crystal, space group, system, method, isomer shift against CaSnO3 or SnO2 (Sn) [mm/s], quadrupole splitting (Sn) [mm/s], field gradient Vzz (Sn) [×10²¹ V/m²], field gradient's asymmetry (Sn)
NaInSnF6, P42nm, 119Sn nuclear gamma resonance (NGR) spectrum, r2SCAN, 4.30, -0.51, 5.53, 0.89
Ba2Sn2S5, C2/m, 119Sn nuclear gamma resonance (NGR) spectrum, r²SCAN+rVV10, 2.48, 1.61, -18.7, 0.48
Ni14CuSn, Amm2, 119Sn nuclear gamma resonance (NGR) spectrum, r2SCAN, 1.37, 0.37, -4.48, 0.01
ScCoSn, P4/nmm, 119Sn nuclear gamma resonance (NGR) spectrum, r2SCAN, 1.68, 0.07, -0.77, 0.56
Ta6NiSn2, P-62m, 119Sn nuclear gamma resonance (NGR) spectrum, r2SCAN, 1.52, -0.83, 9.96, 0.00